{"formula": "FeV5(PO4)6", "sg": "P1", "xc": "r²SCAN+U", "E_form [eV atom⁻¹]": -2.46}
{"formula": "La1 Nb1 O6 Te1", "sg": "P-1, No. 2", "xc": "r2SCAN meta-GGA", "bulk modulus B0 [GPa]": 92}